DFT results

| Compound | Symmetry | Theory | Result |
|---|---|---|---|
| C15b LaMgNi4 | - | r2SCAN | conventional cell volume 355.0 Å³; number of formula units Z 4; volume per atom 14.79 Å³ |
| GdCd4O(BO3)3 | Cm, No. 8 | r2SCAN | conventional cell volume (36 atoms) 433.1 Å³; volume per atom 12.03 Å³ |
| ZrRh6Si4 | P-6m2, No. 187 | r2SCAN | conventional cell volume (Z = 1) 154.7 Å³ |
| I-aurous bromide | - | PBE | conventional cell volume 519.4 Å³; number of atoms in the cell 16 |
| lithium metaaluminate | I-42d, No. 122 | HSE06 | conventional cell volume (16 atoms) 161.3 Å³ |
| Cu2NiSiS3Te | Cm | r²SCAN+rVV10 | conventional cell volume (Z = 2) 302.1 Å³ |
| HfZr2Mn8Al | P3m1, No. 156 | r2SCAN | conventional cell volume 187.6 Å³; number of atoms in the cell 12 |
| Pt5Cu6Ag | Cmmm, No. 65 | r2SCAN | conventional cell volume (24 atoms) 325.9 Å³; volume per atom 13.58 Å³ |
| RbAgTe | P-6m2 | r²SCAN+SOC | conventional cell volume (3 atoms) 104.5 Å³; volume per atom 34.83 Å³ |
| Re4Si7 | Cm | r2SCAN | conventional cell volume (44 atoms) 601.5 Å³ |
| TiVGe | P-62m, No. 189 | SevenNet-0 (machine-learned potential) | conventional cell volume (Z = 3) 136.5 Å³ |
| Sc3Au5 | P4/mmm | r2SCAN | conventional cell volume 148.7 Å³; number of atoms in the cell 8 |
| Zn2Sn2SiO8 | C2/m, No. 12 | PBEsol+D3(BJ) | conventional cell volume (26 atoms) 299.5 Å³ |
| KTlBa2Br6 | R3, No. 146 | LDA | conventional cell volume (hexagonal axes) 1157 Å³; number of formula units Z 3 |
| PtZn5Co3 | Imm2, No. 44 | PET-OMat-S (machine-learned potential) | conventional cell volume 234.0 Å³; number of formula units Z 2 |
| PdPtNi | P3m1, No. 156 | MACE-MPA-0 (machine-learned potential) | conventional cell volume 42.73 Å³; number of atoms in the cell 3 |